compound, space group, theory, result
rutile GeO2, P42/mnm, PBEsol, cell volume (6 atoms) 58.08 Å³
LiGaTe2 (lithium gallium telluride), "P-4m2, no. 115", r²SCAN+rVV10, unit-cell volume 116.4 Å³; number of atoms in the cell 4; volume per atom 29.10 Å³
K-Ba-Bi compound KBaBi, "F-43m, no. 216", PET-MAD-S 1.6+D3(BJ) (machine-learned potential), unit cell volume 573.1 Å³; number of formula units Z 4; volume per atom 47.76 Å³
La6IrRhO14 (lanthanum iridium rhodium oxide), "C2/m, no. 12", MACE-MPA-0 (machine-learned potential), volume of the unit cell 644.5 Å³; number of atoms in the cell 44; volume per atom 14.65 Å³
Cs2ZnF5 (cesium zinc fluoride), "P4/mmm, no. 123", LDA, unit cell volume (8 atoms) 151.1 Å³
CdI2-type I2V, "P-3m1, no. 164", r²SCAN+rVV10, volume of the conventional unit cell (3 atoms) 96.64 Å³
Sc2RuSi2 (scandium ruthenium silicide), "P4/mbm, no. 127", r2SCAN, conventional cell volume 164.9 Å³; number of formula units Z 2
InCuO (indium copper oxide), "Cmme, no. 67", MACE-MPA-0 (machine-learned potential), cell volume V (Z = 4) 212.0 Å³
Ca3FeN3, P63/m, SevenNet-0 (machine-learned potential), cell volume V (Z = 2) 223.6 Å³; volume per atom 15.97 Å³
ScGaAl2N4 (scandium gallium aluminum nitride), "Cm, no. 8", PBEsol, volume of the conventional unit cell (16 atoms) 185.7 Å³; volume per atom 11.61 Å³
SSeTe4Zn6, "Cm, no. 8", PBEsol, unit-cell volume (Z = 2) 625.9 Å³
WMnAs2 (tungsten manganese arsenide), "Pmn2_1, no. 31", r2SCAN, unit-cell volume (8 atoms) 129.0 Å³